DFT results

Within DFT (r2SCAN), LaGa in No. 221 is found to have a volume of the conventional unit cell (2 atoms) of 53.69 Å³.